- HfTiTaNb in P4mm: r2SCAN electrons per atom (filled shells, Nb 4d) 4.5, band centre from the Fermi level (filled shells, Nb 4d) -1.70 eV
- HoAl3Cl12 in #151: r2SCAN+rVV10 electrons per atom (filled shells, Ho 5d) 1.6, electrons per atom (filled shells, Al 3p) 1.4, electrons per atom (filled shells, Cl 3p) 5.4, band centre from the valence band top (filled shells, Cl 3p) -1.83 eV
- Ca2YZn4Ge4 in Immm: r2SCAN electrons per atom (filled shells, Ge 4p) 3.9, band centre from the Fermi level (filled shells, Ge 4p) -3.09 eV
- CaLa3Co in #12: r2SCAN electrons per atom (filled shells, La 5d) 2.3, band centre from the Fermi level (filled shells, La 5d) -1.31 eV, electrons per atom (filled shells, La 4f) 0.2, band centre from the Fermi level (filled shells, La 4f) -1.40 eV, electrons per atom (filled shells, Co 3d) 7.9, band centre from the Fermi level (filled shells, Co 3d) -1.92 eV
- Cs2KIrCl6 in #225: r2SCAN+rVV10 electrons per atom (filled shells, Cl 3p) 5.6, band centre from the valence band top (filled shells, Cl 3p) -2.86 eV
- Ta3Ru4Ge in #47: r2SCAN electrons per atom (filled shells, Ge 4p) 2.8, band centre from the Fermi level (filled shells, Ge 4p) -4.83 eV
- Sc4In5Ga2 in #10: r2SCAN electrons per atom (filled shells, Sc 3d) 1.9, band centre from the Fermi level (filled shells, Sc 3d) -1.57 eV, electrons per atom (filled shells, In 5s) 1.1, band centre from the Fermi level (filled shells, In 5s) -5.75 eV, electrons per atom (filled shells, In 5p) 2.2, band centre from the Fermi level (filled shells, In 5p) -2.84 eV
- TiNbC2 in #123: r2SCAN electrons per atom (filled shells, Ti 3d) 2.7, band centre from the Fermi level (filled shells, Ti 3d) -3.60 eV, electrons per atom (filled shells, Nb 4d) 3.9, electrons per atom (filled shells, C 2p) 3.3, band centre from the Fermi level (filled shells, C 2p) -3.99 eV
- Sr6NbO8 in Fm-3m: r2SCAN electrons per atom (filled shells, Nb 4d) 2.9, band centre from the valence band top (filled shells, Nb 4d) -5.01 eV, electrons per atom (filled shells, O 2p) 5.3, band centre from the valence band top (filled shells, O 2p) -4.88 eV
- C12H9ClN4Pt in C2/c: r2SCAN+rVV10 electrons per atom (filled shells, Pt 5d) 8.5, band centre from the valence band top (filled shells, Pt 5d) -1.92 eV, electrons per atom (filled shells, C 2p) 2.8, band centre from the valence band top (filled shells, C 2p) -5.31 eV, electrons per atom (filled shells, N 2p) 3.1, band centre from the valence band top (filled shells, N 2p) -6.34 eV
- LaRh2Sn in #59: r2SCAN electrons per atom (filled shells, Sn 5s) 1.3, band centre from the Fermi level (filled shells, Sn 5s) -8.03 eV, electrons per atom (filled shells, Sn 5p) 2.7, band centre from the Fermi level (filled shells, Sn 5p) -3.02 eV
- SrCuSn3 in #63: r2SCAN electrons per atom (filled shells, Cu 3d) 9.8, band centre from the Fermi level (filled shells, Cu 3d) -3.62 eV, electrons per atom (filled shells, Sn 5s) 1.5, band centre from the Fermi level (filled shells, Sn 5s) -7.55 eV, electrons per atom (filled shells, Sn 5p) 3.0, band centre from the Fermi level (filled shells, Sn 5p) -2.83 eV
- MgNi6ZnN2 in #225: r2SCAN electrons per atom (filled shells, Ni 3d) 8.8, band centre from the Fermi level (filled shells, Ni 3d) -1.95 eV, electrons per atom (filled shells, Zn 3d) 10, band centre from the Fermi level (filled shells, Zn 3d) -7.34 eV, electrons per atom (filled shells, N 2p) 4.4, band centre from the Fermi level (filled shells, N 2p) -6.84 eV
- LaPd2Zn in Pnma: r2SCAN electrons per atom (filled shells, La 5d) 2.2, band centre from the Fermi level (filled shells, La 5d) -2.53 eV, electrons per atom (filled shells, La 4f) 0.2, band centre from the Fermi level (filled shells, La 4f) -2.21 eV, electrons per atom (filled shells, Pd 4d) 9.4, band centre from the Fermi level (filled shells, Pd 4d) -3.10 eV
- Ni2AgIn2 in P4/mbm: r2SCAN electrons per atom (filled shells, Ni 3d) 9.0, band centre from the Fermi level (filled shells, Ni 3d) -1.57 eV, electrons per atom (filled shells, Ag 4d) 9.8, band centre from the Fermi level (filled shells, Ag 4d) -4.95 eV, electrons per atom (filled shells, In 5s) 1.2, band centre from the Fermi level (filled shells, In 5s) -6.20 eV
- NbCoPt2 in #59: r2SCAN electrons per atom (filled shells, Nb 4d) 4.2, band centre from the Fermi level (filled shells, Nb 4d) -3.42 eV, electrons per atom (filled shells, Co 3d) 7.7, band centre from the Fermi level (filled shells, Co 3d) -2.47 eV, electrons per atom (filled shells, Pt 5d) 8.9, band centre from the Fermi level (filled shells, Pt 5d) -4.25 eV
- Bi4V2O11 in #2: r2SCAN electrons per atom (filled shells, O 2p) 4.9, band centre from the valence band top (filled shells, O 2p) -2.64 eV
- PtInGe in C2/m: r2SCAN electrons per atom (filled shells, Pt 5d) 8.9, band centre from the Fermi level (filled shells, Pt 5d) -3.97 eV, electrons per atom (filled shells, In 5s) 1.2, band centre from the Fermi level (filled shells, In 5s) -5.59 eV, electrons per atom (filled shells, In 5p) 1.9, band centre from the Fermi level (filled shells, In 5p) -3.99 eV
- LaFeWO6 in #7: r2SCAN+U electrons per atom (filled shells, La 5d) 1.1, band centre from the valence band top (filled shells, La 5d) -3.01 eV, electrons per atom (filled shells, La 4f) 0.2, band centre from the valence band top (filled shells, La 4f) -1.95 eV, electrons per atom (filled shells, Fe 3d) 5.6, band centre from the valence band top (filled shells, Fe 3d) -5.57 eV
- HgPaCl4 in #74: r2SCAN+rVV10 electrons per atom (filled shells, Hg 5d) 10, band centre from the valence band top (filled shells, Hg 5d) -4.73 eV, electrons per atom (filled shells, Pa 6d) 2.0, electrons per atom (filled shells, Pa 5f) 1.8, band centre from the valence band top (filled shells, Pa 5f) -1.53 eV, electrons per atom (filled shells, Cl 3p) 5.2
- InCrTeO6 in #163: r2SCAN+U electrons per atom (filled shells, In 5s) 0.5, band centre from the valence band top (filled shells, In 5s) -6.18 eV, electrons per atom (filled shells, In 5p) 0.7, band centre from the valence band top (filled shells, In 5p) -4.69 eV, electrons per atom (filled shells, Cr 3d) 4.1, band centre from the valence band top (filled shells, Cr 3d) -2.08 eV
- YVGe in #129: r2SCAN electrons per atom (filled shells, Ge 4p) 3.2, band centre from the Fermi level (filled shells, Ge 4p) -2.57 eV
- Ca6Ge5N2 in #59: r2SCAN electrons per atom (filled shells, Ge 4s) 1.5, band centre from the Fermi level (filled shells, Ge 4s) -8.45 eV, electrons per atom (filled shells, Ge 4p) 3.3, band centre from the Fermi level (filled shells, Ge 4p) -2.59 eV, electrons per atom (filled shells, N 2p) 4.6, band centre from the Fermi level (filled shells, N 2p) -3.20 eV
- C2H10O3S in P21/c: r2SCAN+rVV10 electrons per atom (filled shells, C 2p) 3.4, band centre from the valence band top (filled shells, C 2p) -4.78 eV, electrons per atom (filled shells, H 1s) 0.5, band centre from the valence band top (filled shells, H 1s) -5.44 eV, electrons per atom (filled shells, O 2p) 5.0, band centre from the valence band top (filled shells, O 2p) -3.21 eV
- Ta3VGa2C2 in P3m1: r2SCAN electrons per atom (filled shells, Ta 5d) 3.9, band centre from the Fermi level (filled shells, Ta 5d) -3.70 eV, electrons per atom (filled shells, V 3d) 3.9, band centre from the Fermi level (filled shells, V 3d) -2.56 eV, electrons per atom (filled shells, Ga 4s) 1.1, band centre from the Fermi level (filled shells, Ga 4s) -6.80 eV
- La2Pt8As in #38: r2SCAN electrons per atom (filled shells, As 4s) 1.5, band centre from the Fermi level (filled shells, As 4s) -12.69 eV, electrons per atom (filled shells, As 4p) 3.5, band centre from the Fermi level (filled shells, As 4p) -5.23 eV
- CsAg2MnCl6 in #2: r2SCAN+U+rVV10 electrons per atom (filled shells, Cl 3p) 5.6, band centre from the Fermi level (filled shells, Cl 3p) -2.72 eV
- SnGeVO6 in #102: r2SCAN+U electrons per atom (filled shells, Sn 5s) 0.6, band centre from the valence band top (filled shells, Sn 5s) -7.05 eV, electrons per atom (filled shells, Sn 5p) 0.8, band centre from the valence band top (filled shells, Sn 5p) -4.65 eV, electrons per atom (filled shells, Ge 4s) 0.6, band centre from the valence band top (filled shells, Ge 4s) -8.17 eV
- Y4GeAs2Se in #10: r2SCAN electrons per atom (filled shells, Y 4d) 1.9, electrons per atom (filled shells, Ge 4s) 1.4, band centre from the Fermi level (filled shells, Ge 4s) -7.82 eV, electrons per atom (filled shells, Ge 4p) 3.2, band centre from the Fermi level (filled shells, Ge 4p) -1.30 eV, electrons per atom (filled shells, As 4s) 1.5
- Ba4NpN5 in I4: r2SCAN electrons per atom (filled shells, N 2p) 4.2, band centre from the valence band top (filled shells, N 2p) -1.87 eV
- C16H14FeN5O3S in #2: r2SCAN+rVV10 electrons per atom (filled shells, Fe 3d) 6.3, band centre from the valence band top (filled shells, Fe 3d) -2.12 eV, electrons per atom (filled shells, C 2p) 2.8, band centre from the valence band top (filled shells, C 2p) -5.10 eV, electrons per atom (filled shells, O 2p) 4.2, band centre from the valence band top (filled shells, O 2p) -5.14 eV
- Ti5MoZn2 in #139: r2SCAN electrons per atom (filled shells, Ti 3d) 3.0, band centre from the Fermi level (filled shells, Ti 3d) -1.33 eV, electrons per atom (filled shells, Mo 4d) 5.6, band centre from the Fermi level (filled shells, Mo 4d) -1.70 eV, electrons per atom (filled shells, Zn 3d) 9.9, band centre from the Fermi level (filled shells, Zn 3d) -7.14 eV